| Formula | Space group | Theory | Result |
|---|---|---|---|
| AgLi2Cl3 | Immm | MACE-MPA-0+D3(BJ) (machine-learned potential) | unit cell volume 218.1 Å³; number of formula units Z 2 |
| Zn2PI | R3m | SevenNet-0+D3(BJ) (machine-learned potential) | unit cell volume (hexagonal axes, Z = 3) 308.9 Å³; volume per atom 25.74 Å³ |